Computed values

rhombohedral YMg2Cr3S8 (space group R-3m), temperature: 300 K
functional: DFT (r2SCAN)
phonon frequency below which 50% of the heat is carried for a grain size of 100 nm: 80 1/cm
phonon frequency below which 90% of the heat is carried for a grain size of 100 nm: 220 1/cm